AuCo4NiSn2 (Amm2) / SevenNet-0 (machine-learned potential) / conventional cell volume (16 atoms): 228.2 Å³
tetragonal dinickel silicide (I4/mmm) / DFT-PBE / conventional cell volume (Z = 2): 75.10 Å³
tetragonal Ga3ZnPt12 (P4/mmm) / DFT-r2SCAN / conventional cell volume (Z = 1): 238.2 Å³
MAX-phase GaV2N / DFT-r2SCAN / conventional cell volume (8 atoms): 93.28 Å³
Tl8B2Se6BrCl (P3m1) / DFT-r2SCAN / conventional cell volume: 571.9 Å³ / number of formula units Z: 1
tetragonal Bi4Sc5Se (I4/m) / r²SCAN+rVV10 / conventional cell volume: 508.8 Å³ / number of formula units Z: 2
trigonal Sc3GeTe2 (P-3m1) / r²SCAN+rVV10 / conventional cell volume: 143.0 Å³ / number of formula units Z: 1
Sc3Pt2 (P-3m1) / DFT-r2SCAN / conventional cell volume: 101.5 Å³ / number of formula units Z: 1
orthorhombic SnSi2O6 (C222) / DFT (LDA) / conventional cell volume: 287.1 Å³ / number of atoms in the cell: 18 / volume per atom: 15.95 Å³
trigonal InMg4PSe4 (P3m1) / r²SCAN+rVV10 / conventional cell volume: 2076 Å³ / number of formula units Z: 8
CaMgZr2N4 (P2/m) / DFT-r2SCAN / conventional cell volume (Z = 1): 99.76 Å³ / volume per atom: 12.47 Å³
rhombohedral ZrAl3ZnN5 (R3m) / DFT-r2SCAN / conventional cell volume (hexagonal axes, 30 atoms): 334.8 Å³
rhombohedral Cu3Fe (R-3m) / DFT-r2SCAN / conventional cell volume (hexagonal axes, 12 atoms): 139.6 Å³ / volume per atom: 11.63 Å³
orthorhombic AgMgN (Pnma) / PET-OMAD-S (machine-learned potential) / conventional cell volume: 155.8 Å³ / number of atoms in the cell: 12
rhombohedral Ga4Te2SeS (R3m) / rev-vdW-DF2 / conventional cell volume (hexagonal axes): 658.0 Å³ / number of formula units Z: 3 / volume per atom: 27.42 Å³
monoclinic Pd5CoGe2Si (Pm) / DFT-PBE / conventional cell volume (9 atoms): 133.4 Å³ / volume per atom: 14.83 Å³
antiperovskite InNd3N (Pm-3m) / DFT-r2SCAN / conventional cell volume: 127.0 Å³ / number of atoms in the cell: 5
tetragonal In2SbSe (P4/mmm) / DFT (LDA) / conventional cell volume: 100.9 Å³ / number of formula units Z: 1
B3 zinc monoxide / PET-MAD-S 1.6+D3(BJ) (machine-learned potential) / conventional cell volume: 93.37 Å³ / number of atoms in the cell: 8
orthorhombic FeHf3 (Cmcm) / DFT-PBEsol / conventional cell volume (Z = 4): 298.8 Å³ / volume per atom: 18.68 Å³
RbSr2BiO5 (Immm) / DFT-PBEsol / conventional cell volume: 306.8 Å³ / number of formula units Z: 2
Lu2SnGeO7 (Imma) / DFT-r2SCAN / conventional cell volume (44 atoms): 512.4 Å³
monoclinic AuAg2PdBa6 (P21/c) / DFT-r2SCAN / conventional cell volume: 846.4 Å³ / number of formula units Z: 2 / volume per atom: 42.32 Å³
orthorhombic LaSr2Si4 (Immm) / DFT-r2SCAN / conventional cell volume (Z = 2): 346.6 Å³